Calculated properties

Compound & Functional & Remark & Result \\
\hline
orthorhombic ZnGeN$_{2}$ (010) covered by rhombohedral CaPdF$_{6}$ (01$\bar{1}$2) & r²SCAN+rVV10 & - & W$_{sep}$ 1.03 J m-2; shortest nearest-neighbour distance across the interface 1.78 Å; dipole-induced potential shift at the interface 1.38 eV \\
Fm-3m ZrN(100) on Pm-3m CsPbF3(100) & r²SCAN+rVV10 & this method failed a lab check: work of separation & W$_{sep}$ 1.17 J m-2 \\
Im-3m Fe(110) on Ia-3 Sc2O3(110) & r²SCAN+rVV10 & this method failed a lab check: work of separation & W$_{sep}$ 1.53 J m-2 \\
hexagonal CuAlO$_{2}$ (10$\bar{1}$0) covered by tetragonal ZnGa$_{2}$Se$_{4}$ (100) & r²SCAN+rVV10 & - & W$_{sep}$ 0.69 J m-2; shortest nearest-neighbour distance across the interface 2.00 Å; dipole-induced potential shift at the interface 0.62 eV \\
cubic SrTiO$_{3}$ (110) covered by body-centered cubic Mo (110) & r²SCAN+rVV10 & this method failed a lab check: work of separation & W$_{sep}$ 1.97 J m-2 \\
zircon GdVO$_{4}$ (110) covered by cubic KCl (100) & r²SCAN+rVV10 & - & W$_{sep}$ 0.353 J m-2; shortest nearest-neighbour distance across the interface 2.56 Å; dipole-induced potential shift at the interface -1.37 eV \\
P-3m1 PtSe2(0001) on Fd-3m ScNi2(111), fit 2 & r²SCAN+rVV10 & - & W$_{sep}$ 3.45 J m-2; shortest nearest-neighbour distance across the interface 2.24 Å; work function of PtSe$_{2}$ minus that of ScNi$_{2}$ 1.16 eV \\
chalcopyrite CuBS$_{2}$ (110) covered by monoclinic Al$_{2}$O$_{3}$ (100) & r²SCAN+rVV10 & - & W$_{sep}$ 0.299 J m-2; shortest nearest-neighbour distance across the interface 2.87 Å; dipole-induced potential shift at the interface 0.309 eV \\